Computed values

We ran r²SCAN on the F 1s level in beta-yttrium trifluoride (reference: LiF, in space group 225) and found that its XPS binding energy shift is -0.39 eV, its core-level shift in the initial-state approximation is 0.44 eV and its core-hole screening contribution to the binding energy shift is -0.83 eV.